Calculated properties

When MgTaNb2O3 (P4/mmm) is calculated with r²SCAN, intrinsic part, bands filled at 300 K (remark: without its moments), the spin-Hall conductivity (SHC) at the r²SCAN level is -190 ħ/e S/cm and the unconventional spin Hall conductivity (r²SCAN, spin polarisation along the spin flow) is 103 ħ/e S/cm.